Computed values

At the r2SCAN + SOC level, C20H13N3OS (P-1) shows a r2SCAN gap with the coupling of 1.72 eV.
According to r²SCAN, PbLuAuS₃ (Cmcm) has an energy above hull of 28 meV/atom, a cohesive energy of 4.44 eV/atom, a density of 7.64 g/cm³ and a formation energy with spin-orbit coupling of -1.153 eV/atom.
At the r2SCAN+rVV10 level, LiSrBrCl₂ (P2₁/m) shows a distance to the next valence band of 0.01 eV.
At the r2SCAN+rVV10 level, LaTe2 (P4/nmm) shows a states at Fermi level with spin-orbit coupling of 0.19 per eV per atom.
At the HSEsol level, Gd3AlC (Pm-3m) (-1.2% biaxial strain in the (001) plane) shows a calculated band gap of 0.00 eV.
At the r2SCAN + SOC level, MnPt5 (Cmmm) shows a magnetic anisotropy constant of 2.74 MJ/m³, a magnetic anisotropy energy of 1.6 meV per magnetic atom, a magnetic anisotropy field of 10 T, a magnetic hardness parameter of 2.81, a bound on the energy product of 87 kJ/m³ and a spin magnetisation of 0.66 T.
At the r²SCAN level, PdSbO₄ (P2/c) shows a mean spins with what they induce (Pd) of 1 μB.
According to r²SCAN, SnGe3O8 (Immm) has a mean linear thermal expansion (100 K) of 1.9 ppm/K, a mean linear thermal expansion (200 K) of 4.3 ppm/K, a mean linear thermal expansion (300 K) of 5.8 ppm/K, a mean linear thermal expansion (400 K) of 6.6 ppm/K, a mean linear thermal expansion (500 K) of 7.2 ppm/K and a mean linear thermal expansion (700 K) of 7.7 ppm/K.
At the r2SCAN+rVV10 with HSE06 band edges level, the Nb₂CS₂/phosphorene monolayer contact (remark: this method failed a lab check: a barrier's change between two contacts, against spectra) shows an electron barrier of 1.303 eV and a hole barrier of 0.214 eV.
At the r²SCAN level, the Ba_Hf-Ta_Hf associate in monoclinic hafnium dioxide (remark: the host may rearrange around Ba_Hf–Ta_Hf(+1)) shows a metastable transition level above valence band (+1/0) of 0.53 eV.
According to r²SCAN, Dy2OS2 (P21/c) has an elastic constant (C11) of 156 GPa, an elastic constant (C12) of 71.6 GPa, an elastic constant (C13) of 57.8 GPa, an elastic constant (C22) of 167 GPa, an elastic constant (C23) of 84.1 GPa and an elastic constant (C33) of 161 GPa.
According to r2SCAN+rVV10, an I4̄2d ZnGeP₂(110)/R3̄c LaAlO₃(112̄0) junction has a work of separation of 1.44 J/m², a shortest distance across of 1.89 Å and an interface dipole of 1.70 eV.
At the GGA-PBEsol level, Li₂SnP₂ (P3̄m1) shows a formation energy of -0.32 eV/atom.
According to r²SCAN, Ru4Ir3RhCo2 (C2) (remark: doubtful: it includes the strain energy of another functional's geometry) has a formation energy of 0.08 eV/atom.
According to r²SCAN, Sc₈FeSn₂ (Immm) has an electrons per atom (filled shells, Sc 3d) of 1.9, a band centre from the Fermi level (filled shells, Sc 3d) of -1.46 eV, an electrons per atom (filled shells, Fe 3d) of 7.0, a band centre from the Fermi level (filled shells, Fe 3d) of -1.83 eV, an electrons per atom (filled shells, Sn 5s) of 1.4 and a band centre from the Fermi level (filled shells, Sn 5s) of -8.10 eV.
At the r²SCAN level, the 99Ru Mössbauer resonance in MoRu₄Ga₃ (I4/mmm) shows an isomer shift against Ru metal (Ru) of -0.47 mm/s, a quadrupole coupling (Ru) of 0.19 mm/s, a field gradient Vzz (Ru) of 2.43 ×10²¹ V/m² and a field gradient's asymmetry (Ru) of 0.73.
At the r²SCAN level, HfTiVN4 (Cmc21) shows a formation energy of -1.53 eV/atom.
According to r2SCAN+rVV10, Rb3KNp2Se6 (C2/m) has an electron density of states mass of 17 m_e, an effective density of conduction states at 300 K of 1.8e+21 per cm³, a distance to the next conduction band of its spin of 0.07 eV, a hole mass of 5.5 m_e, a hole density of states mass of 5.3 m_e and an effective density of valence states at 300 K of 3.1e+20 per cm³.
At the r²SCAN level, Ni2AuZn4 (I4/mmm) shows a formation energy of -0.13 eV/atom.
According to r²SCAN, Ag₂InGaTe₄ (I4̄2m) has a lowest optical phonon at the zone centre (negative if imaginary) of 32.58 cm⁻¹.
According to r²SCAN, Y₆IrSe₃S₂ (C2/m) has an electrons per atom (filled shells, Y 4d) of 2.1, an electrons per atom (filled shells, Ir 5d) of 8.1, a band centre from the Fermi level (filled shells, Ir 5d) of -2.72 eV, an electrons per atom (filled shells, Se 4p) of 4.7, a band centre from the Fermi level (filled shells, Se 4p) of -4.72 eV and an electrons per atom (filled shells, S 3p) of 4.7.
At the r2SCAN with HSE06 band edges level, Scᵢ in CuScS₂ (P3m1) (Δμ at the growth limit of lowest defect ΔH_f) (remark: further charges may be stable) shows a formation energy with Fermi level at valence band top (charge +3) of 0.02 eV, a formation energy with Fermi level at valence band top (charge +2) of 1.04 eV and a formation energy with Fermi level at valence band top (charge +1) of 2.72 eV.
At the r2SCAN+rVV10 with HSE06 band edges level, P4/nmm LaCuOS(101) with a Fm3̄m Co₂MnSi(211) overlayer (remark: this method failed a lab check: a barrier's change between two metals on one substrate) shows an electron barrier of 1.62 eV and a hole barrier of 1.24 eV.
According to r²SCAN, ZrTi5N6 (C2/m) has a magnetic moment of 0.00 μB/atom.